Computed values

## Mg11NiSr (P-1), neutral Ni self-interstitial (Ni(i)), 26-atom supercell
DFT (r2SCAN) results
electronic density of states near the Fermi level (within about 0.4 eV): 0.462 states/eV per atom

## AuPdTi (Cmme), periodic 2/2 multilayer
vdW-DF-cx results
electronic density of states near the Fermi level (within about 0.4 eV): 0.520 states/eV per atom

## Fe6Ga2InTi3 (Immm)
DFT (PBEsol) results
electronic density of states near the Fermi level (within about 0.4 eV): 0.913 states/eV per atom
spin polarisation near the Fermi level: -53.41 %
Hill shear modulus: 104.1 GPa
Hill-averaged Young's modulus: 266.3 GPa
highest zone-center phonon frequency of the computed cell: 295.4 cm⁻¹
largest on-site spin moment: 0.736 μB

## InMg2Rh3 (Cmmm), neutral Mg-on-Rh antisite defect (MgRh) (next to 4 In and 4 Mg), 54-atom supercell
DFT (PBEsol) results
electronic density of states near the Fermi level (within about 0.4 eV): 0.436 states/eV per atom